{"compound": "NiAs-type chromium(II) telluride", "method": "optB86b-vdW", "volume of the unit cell [Å³]": 88.26, "number of formula units Z": 2}
{"compound": "MgLa2O4", "space_group": "Cmce", "method": "DFT-PBEsol", "cell volume (Z = 4) [Å³]": 378.8}
{"compound": "Cd2HgS2Te", "space_group": "No. 44", "method": "PET-OMat-S (machine-learned potential)", "cell volume [Å³]": 353.8, "number of atoms in the cell": 12}
{"compound": "CaAgTi(PO4)3", "space_group": "No. 161", "method": "DFT (r2SCAN)", "cell volume (hexagonal axes) [Å³]": 1426, "number of formula units Z": 6}
{"compound": "CaPdSn6", "space_group": "No. 123", "method": "WC", "conventional cell volume (8 atoms) [Å³]": 217.6}
{"compound": "MoTaW2", "space_group": "P4mm", "method": "DFT-PBEsol", "conventional cell volume [Å³]": 64.00, "number of formula units Z": 1, "volume per atom [Å³]": 16.00}
{"compound": "Cu8Cd15ZnIn7BS32", "space_group": "No. 1", "method": "r2SCANh", "cell volume V (Z = 1) [Å³]": 1439, "volume per atom [Å³]": 22.48}
{"compound": "Ti2Co4AgAl", "space_group": "No. 65", "method": "PET-OMat-S (machine-learned potential)", "unit cell volume [Å³]": 206.9, "number of atoms in the cell": 16}
{"compound": "Cs2YIO6", "space_group": "No. 225", "method": "DFT-PBE", "unit cell volume (40 atoms) [Å³]": 632.8}
{"compound": "GeO", "space_group": "Fm-3m", "method": "DFT-PBEsol", "unit cell volume [Å³]": 103.7, "number of atoms in the cell": 8}
{"compound": "Hf2InN", "space_group": "No. 194", "method": "r2SCAN+SOC", "unit cell volume [Å³]": 133.6, "number of formula units Z": 2, "volume per atom [Å³]": 16.70}
{"compound": "AlB3Sb3As", "space_group": "No. 8", "method": "PET-OMat-S (machine-learned potential)", "cell volume [Å³]": 316.0, "number of atoms in the cell": 16}